We ran r²SCAN on Nb2 Ni1 Ru1 Sn2 [I-42d] (temp. 600 K) and found that its wavenumber below which modes carry 50% of the heat in a polycrystal with 100 nm grains is 80 cm⁻¹ and its wavenumber below which modes carry 90% of the heat in a polycrystal with 100 nm grains is 175 cm⁻¹. We ran r2SCAN+rVV10 on Ge1 Ni1 Se3 [C2/m] (temp. 600 K) and found that its wavenumber below which modes carry 50% of the heat in a polycrystal with 100 nm grains is 66 cm⁻¹ and its wavenumber below which modes carry 90% of the heat in a polycrystal with 100 nm grains is 124 cm⁻¹. When Mg1 O6 Pt1 Te1 [P-31c] (temp. 300 K) is calculated with r²SCAN, the wavenumber below which modes carry 50% of the heat in a polycrystal with 100 nm grains is 108 cm⁻¹ and the wavenumber below which modes carry 90% of the heat in a polycrystal with 100 nm grains is 217 cm⁻¹. When CaLaAgTe3 [P21/m] (at 300 K) is calculated with r2SCAN+rVV10, the wavenumber below which modes carry 50% of the heat in a polycrystal with 100 nm grains is 45 cm⁻¹ and the wavenumber below which modes carry 90% of the heat in a polycrystal with 100 nm grains is 107 cm⁻¹. When sulvanite Cu<sub>3</sub>VS<sub>4</sub> (temp. 300 K) is calculated with r²SCAN, the wavenumber below which modes carry 50% of the heat in a polycrystal with 100 nm grains is 55 cm⁻¹ and the wavenumber below which modes carry 90% of the heat in a polycrystal with 100 nm grains is 82 cm⁻¹. When MnSb2O4 [P42/mbc] (at 300 K) is calculated with r2SCAN+U, the wavenumber below which modes carry 50% of the heat in a polycrystal with 100 nm grains is 52 cm⁻¹ and the wavenumber below which modes carry 90% of the heat in a polycrystal with 100 nm grains is 246 cm⁻¹. When antimony trisulfide [P-1] (temp. 300 K) is calculated with r2SCAN+rVV10, the wavenumber below which modes carry 50% of the heat in a polycrystal with 100 nm grains is 26 cm⁻¹ and the wavenumber below which modes carry 90% of the heat in a polycrystal with 100 nm grains is 107 cm⁻¹. We ran r²SCAN on BaBiO(AsO4) [P-1] (at 600 K) and found that its wavenumber below which modes carry 50% of the heat in a polycrystal with 100 nm grains is 40 cm⁻¹ and its wavenumber below which modes carry 90% of the heat in a polycrystal with 100 nm grains is 420 cm⁻¹.